First-principles data

| Crystal | Space group | Method | Remark | Lowest photon energy with direct absorption coefficient α_dir ≥ 1 μm⁻¹ [eV] | Calculated blueshift of the absorption onset from the bandgap [eV] | Lowest photon energy with direct absorption coefficient α_dir ≥ 10 μm⁻¹ [eV] | Optical absorption coefficient for vertical transitions at a wavelength of 589 nm [per μm] | Maximum theoretical PV efficiency for a 0.5-micrometer-thick absorber (direct absorption only) [%] |
|---|---|---|---|---|---|---|---|---|
| C13H14AgClN2O4S2 | P-1 | r2SCAN+rVV10 shifted to the HSE06 gap | - | 3.64 | 0.04 | 4.47 | 0.00 | 0.7 |
| Cs5NaBr6 (cesium sodium bromide) | C2/m | r2SCAN+rVV10 shifted to the HSE06 gap | - | 5.39 | 0.03 | 6.01 | 0.00 | 0.0 |
| Na2Mg(SeO4)2·2H2O | P-1 | r2SCAN shifted to the HSE06 gap | - | 6.38 | 0.47 | 6.97 | 0.00 | 0.0 |
| Na3AuO2 (sodium gold oxide) | P4_2/mnm | r2SCAN shifted to the HSE06 gap | - | 3.41 | 0.40 | 4.15 | 0.00 | 1.6 |
| YBi2TaO7 (yttrium bismuth tantalum oxide) | Imma | r2SCAN shifted to the HSE06 gap + SOC | - | 3.07 | 0.30 | 3.61 | 0.00 | 3.8 |
| TlAlMo2O8 | P-3m1 | r2SCAN shifted to the HSE06 gap | - | 5.41 | 0.16 | 5.48 | 0.00 | 0.0 |
| MgSeO3·2H2O | P2_1/c | r2SCAN shifted to the HSE06 gap | - | 6.48 | 0.10 | 6.59 | 0.00 | 0.0 |
| MgMnO2 (magnesium manganese oxide) | Pmmn | r2SCAN+U shifted to the HSE06 gap | - | 4.45 | 0.83 | 5.23 | 0.00 | 0.0 |
| K2TlNpCl6 (potassium thallium neptunium chloride) | P2_1/c | r2SCAN+rVV10 shifted to the HSE06 gap | - | 4.47 | 0.80 | 4.85 | 0.00 | 0.1 |
| MgHfWO6 (magnesium hafnium tungsten oxide) | P4_2nm | r2SCAN shifted to the HSE06 gap | - | 4.44 | 0.47 | 4.52 | 0.00 | 0.0 |
| Sr3ZrTi2O9 (strontium zirconium titanium oxide) | P-3m1 | r2SCAN shifted to the HSE06 gap | - | 4.11 | 0.39 | 4.43 | 0.00 | 0.0 |
| K2ZnSnBr6 (potassium zinc tin bromide) | R3 | r2SCAN+rVV10 shifted to the HSE06 gap | - | 3.51 | 0.05 | 3.69 | 0.00 | 1.2 |
| LaCmV2O8 | I-4m2 | r2SCAN shifted to the HSE06 gap | - | 4.59 | 0.36 | 5.13 | 0.00 | 0.0 |
| NaTlTiO3 (sodium thallium titanium oxide) | C2/c | r2SCAN shifted to the HSE06 gap | - | 4.06 | 0.21 | 4.30 | 0.00 | 0.0 |
| RbCmW2O8 | C2/c | r2SCAN shifted to the HSE06 gap | - | 5.00 | 0.05 | 5.25 | 0.00 | 0.0 |
| Na2Hf(PO4)2 | P-3 | r2SCAN shifted to the HSE06 gap | - | 7.02 | 0.10 | 7.09 | 0.00 | 0.0 |
| Rb2NaTlBr4 (rubidium sodium thallium bromide) | P2/m | r2SCAN+rVV10 shifted to the HSE06 gap | - | 4.56 | 0.22 | 5.07 | 0.00 | 0.0 |
| LiGaUCl6 | P-31c | r2SCAN+U shifted to the HSE06 gap | - | 3.00 | 0.15 | 4.83 | 0.00 | 3.2 |
| PmPdSbO6 | P-31c | r2SCAN shifted to the HSE06 gap | 4f levels left out | 3.68 | 0.08 | 3.86 | 0.00 | 0.7 |
| RbKI2 (rubidium potassium iodide) | R-3m | r2SCAN shifted to the HSE06 gap + SOC | - | 4.67 | 0.02 | 5.64 | 0.00 | 0.0 |
| NH4BC4N4 | I4_1/a | r2SCAN+rVV10 shifted to the HSE06 gap | - | 7.81 | 0.07 | 7.92 | 0.00 | 0.0 |
| Ba4La2Ti3Nb2O18 | R-3m | r2SCAN shifted to the HSE06 gap | - | 4.00 | 0.17 | 4.47 | 0.00 | 0.0 |
| YGaO3 (yttrium gallium oxide) | C2/c | r2SCAN shifted to the HSE06 gap | - | 5.35 | 0.25 | 6.08 | 0.00 | 0.0 |
| Na2Cu2Si4O11 | P-1 | r2SCAN shifted to the HSE06 gap | - | 4.65 | 0.21 | 4.66 | 0.00 | 0.0 |